calcium hexafluorophosphate (P4̄m2, No. 115) by r2SCAN+rVV10 (remark: has imaginary modes) -> largest imaginary phonon frequency -56 cm-1, frequency of the highest phonon mode 978 cm-1, highest longitudinal-optic mode frequency at the Brillouin zone centre 978 cm-1
cubic double perovskite Sr₂CrNbO₆ by r2SCAN+U (remark: has imaginary modes) -> largest imaginary phonon frequency -89 cm-1, frequency of the highest phonon mode 852 cm-1
La3Al2RhO9 (P-3m1) by r2SCAN (remark: has imaginary modes) -> largest imaginary phonon frequency -185 cm-1, frequency of the highest phonon mode 814 cm-1
barium aluminosilicate (P3̄m1, No. 164) by r2SCAN (remark: has imaginary modes) -> largest imaginary phonon frequency -132 cm-1, frequency of the highest phonon mode 1258 cm-1, highest longitudinal-optic mode frequency at the Brillouin zone centre 1258 cm-1
Ba₃Tb₂O₅Cl₂ (I4/mmm, No. 139) by r2SCAN (remark: has imaginary modes) -> largest imaginary phonon frequency -102 cm-1, frequency of the highest phonon mode 721 cm-1, highest longitudinal-optic mode frequency at the Brillouin zone centre 721 cm-1
Mn2CrF6 (P42/mnm) by r2SCAN+U (remark: has imaginary modes) -> largest imaginary phonon frequency -114 cm-1, frequency of the highest phonon mode 518 cm-1, highest longitudinal-optic mode frequency at the Brillouin zone centre 516 cm-1
cesium pyrosulfate (C2/c, No. 15) by r2SCAN (remark: has imaginary modes) -> largest imaginary phonon frequency -22 cm-1, frequency of the highest phonon mode 1324 cm-1, highest longitudinal-optic mode frequency at the Brillouin zone centre 1324 cm-1
C₆H₈NNaO₅ (Ima2, No. 46) by r2SCAN+rVV10 (remark: has imaginary modes) -> largest imaginary phonon frequency -52 cm-1, frequency of the highest phonon mode 3580 cm-1, highest longitudinal-optic mode frequency at the Brillouin zone centre 3580 cm-1
ferrous pyrophosphate (P1̄, No. 2) by r2SCAN+U (remark: has imaginary modes) -> largest imaginary phonon frequency -45 cm-1, frequency of the highest phonon mode 1218 cm-1, highest longitudinal-optic mode frequency at the Brillouin zone centre 1209 cm-1
SrAuO₂ (Pmma, No. 51) by r2SCAN (remark: has imaginary modes) -> largest imaginary phonon frequency -491 cm-1
zinc metatitanate (R3̄c, No. 167) by r2SCAN (remark: has imaginary modes) -> largest imaginary phonon frequency -137 cm-1, frequency of the highest phonon mode 769 cm-1
AuSb(PO4)2 (C2/m) by r2SCAN (remark: has imaginary modes) -> largest imaginary phonon frequency -87 cm-1, frequency of the highest phonon mode 1291 cm-1, highest longitudinal-optic mode frequency at the Brillouin zone centre 1289 cm-1
Bi2Pd2O7 (Fd-3m) by r2SCAN (remark: has imaginary modes) -> largest imaginary phonon frequency -47 cm-1, frequency of the highest phonon mode 625 cm-1
K₃CaHP₂O₈ (C2/m, No. 12) by r2SCAN (remark: has imaginary modes) -> largest imaginary phonon frequency -576 cm-1, frequency of the highest phonon mode 1535 cm-1, highest longitudinal-optic mode frequency at the Brillouin zone centre 1535 cm-1
YPt₂Ge₂ (P4/nmm, No. 129) by r2SCAN (remark: has imaginary modes) -> largest imaginary phonon frequency -41 cm-1, frequency of the highest phonon mode 259 cm-1
Zr2Rh (I4/mcm) by r2SCAN (remark: has imaginary modes) -> largest imaginary phonon frequency -15 cm-1, frequency of the highest phonon mode 217 cm-1